{"compound": "CaB2C4", "space_group": "Amm2", "method": "HSE06", "unit-cell volume [Å³]": 158.3, "number of formula units Z": 2}